DFT results

r²SCAN+SOC gives Al_Ga (5-fold site) in Ga3ZnLa (I4mm) (1 out of 15) a substitutional energy of 0.2 eV.
r²SCAN predicts that copper(III) oxide (Fdd2) has a copper 3d occupation number per atom of 9.0, a barycentre of the filled part of the Cu 3d band referenced to the valence band edge E_v of -2.97 eV, an oxygen 2p occupation number per atom of 4.9 and a barycentre of the filled part of the O 2p band referenced to the valence band edge E_v of -3.32 eV.
r²SCAN gives RuBaO4F (P-1) an electric field gradient V_zz at Ba of 15.5 ×10²¹ V/m², an electric field gradient asymmetry η at the barium nucleus of 0.77, an absolute value of the nuclear quadrupole coupling constant of barium of 88.7 MHz, a highest-frequency Ba NQR line of 48.5 MHz, an electric field gradient V_zz at Ru of -9.44 ×10²¹ V/m² and an electric field gradient asymmetry η at the ruthenium nucleus of 0.25.
r²SCAN+rVV10 gives NpCu2K3Cl9 (C2/m) an unsigned on-site spin magnetic moment (Cu, w/ SOC) of 0.19 μB and an unsigned on-site spin magnetic moment (Np, w/ SOC) of 3.16 μB.